* Bi2AlLi3 (Ibam, No. 72): r2SCAN formation energy -0.42 eV per atom